First-principles data

Crystal  Space group  Method  Volume of the conventional unit cell [Å³]  Number of atoms in the cell  Volume per atom [Å³]
Cr5Si3  I4/mcm  MS2  383.7  32  11.99